{"compound": "Ba₄SrAl₅Ge", "space_group": "P6̄m2", "method": "DFT-r2SCAN", "calculated VBM–CBM gap [eV]": 0.00}
{"compound": "SrZrO3", "space_group": "R-3", "method": "DFT-r2SCAN", "calculated VBM–CBM gap [eV]": 5.37}
{"compound": "Ga₂Al₆N₆AsP", "space_group": "Cm", "system": "+3% axial strain in the [100] direction", "method": "DFT-r2SCAN", "calculated VBM–CBM gap [eV]": 0.00}
{"compound": "Tl₂OsO₅", "space_group": "P2₁/c", "method": "DFT-HSE06", "calculated VBM–CBM gap [eV]": 1.46}
{"compound": "In₅GaSb₆", "space_group": "C222", "system": "(010) in-plane biaxial strain of +2%", "method": "DFT-HSE06", "calculated VBM–CBM gap [eV]": 0.00}
{"compound": "Sn₃PtS₇Te", "space_group": "R3m", "system": "uniaxial strain ∥ [0001]: +3%, transverse dimensions constant", "method": "WC", "calculated VBM–CBM gap [eV]": 0.54}
{"compound": "C₁₁H₁₀AgN₃O₃", "space_group": "P2/c", "method": "DFT-HSE06", "calculated VBM–CBM gap [eV]": 3.97}
{"compound": "C10H7O5W", "space_group": "P-1", "method": "DFT-HSE06", "calculated VBM–CBM gap [eV]": 2.82}